Computed values

* Ba5PtSb2 in Pnma: r2SCAN+rVV10 cell volume per atom 38.8 Å^3/atom